At the r²SCAN level, Fe3Co2Rh (space group P4/mmm) shows an energy above hull (E_hull) of 9 meV per atom, a crystal binding energy relative to isolated atoms of 5.03 eV atom⁻¹, a DOS at the Fermi level of 0.51 per eV per atom, a Sommerfeld parameter γ from the bare DOS at E_F of 7.20 mJ/(mol K²) and a theoretical density of 8.87 g/cm^3.
At the PBEsol+DMFT level, TiWO4 (space group No. 12) (lattice fixed to that of TiVO4) shows a Sommerfeld coefficient γ of 5.754 mJ/(mol K²).
At the r²SCAN level, Sc8CP3Te3 (space group No. 166) shows an energy above hull (E_hull) of 90 meV per atom, a crystal binding energy relative to isolated atoms of 5.10 eV atom⁻¹, a DOS at the Fermi level of 0.78 per eV per atom, a Sommerfeld parameter γ from the bare DOS at E_F of 27.5 mJ/(mol K²), a theoretical density of 4.19 g/cm^3 and a formation energy with SOC of -1.314 eV atom⁻¹.
According to r²SCAN, In8Sb (space group No. 139) has a crystal binding energy relative to isolated atoms of 2.39 eV atom⁻¹, a DOS at the Fermi level of 0.46 per eV per atom, a Sommerfeld parameter γ from the bare DOS at E_F of 9.81 mJ/(mol K²), a theoretical density of 7.13 g/cm^3 and a formation energy with SOC of 0.025 eV atom⁻¹.
According to PET-MAD, harmonic, on a structure that the potential relaxed and DFT didn't, Zn2AuSbO6 (space group P2/m) has an upper-to-lower edge frequency ratio of the lowest phonon band gap (machine-learning potential, 1 if no gap) of 1, a zero-point energy from a machine-learned potential of 65.2 meV per atom and a vibrational entropy at 298 K by a learned potential of 210 J/(mol K).
According to r²SCAN, MnFe2Co (space group No. 139) has an energy above hull (E_hull) of 195 meV per atom, a crystal binding energy relative to isolated atoms of 4.28 eV atom⁻¹, a DOS at the Fermi level of 0.53 per eV per atom, a Sommerfeld parameter γ from the bare DOS at E_F of 4.96 mJ/(mol K²) and a theoretical density of 7.98 g/cm^3.
At the r²SCAN level, Na2U2HfS6 (space group No. 12) shows an energy above hull (E_hull) of 57 meV per atom, a crystal binding energy relative to isolated atoms of 5.14 eV atom⁻¹, a DOS at the Fermi level of 0.07 per eV per atom, a Sommerfeld parameter γ from the bare DOS at E_F of 1.9 mJ/(mol K²), a theoretical density of 5.48 g/cm^3 and a formation energy with SOC of -1.750 eV atom⁻¹.
At the r²SCAN level, Zn-doped Cu10Sn3 (Zn on 3/6 Sn sites) (remark: it fails the test of stability) shows a relative volume change upon formation from the pure elements of -4.58 %, a Δ_fH of -0.0135 eV/atom and a ΔE vs. competing phases of 0.024 eV/atom.